Simulation summary

At the r²SCAN with spin–orbit coupling level, BaB<sub>2</sub>S<sub>6</sub> [Cmce] shows a r2SCAN gap with the coupling of 2.75 eV.

At the DFT-r2SCAN level, Sr<sub>3</sub>Ga<sub>2</sub>Ge<sub>4</sub> [C2/m] shows an elastic constant (C46) of -1.7 GPa.

At the revTPSS level, HfTiSnO<sub>6</sub> [P312] shows a mean electron mass of 0.82 electron masses.

At the DFT-r2SCAN level, Sc6HfZr2 [C2/m] shows a magnetisation of 0.16 T and a spin polarisation at Fermi level of 0.0 %.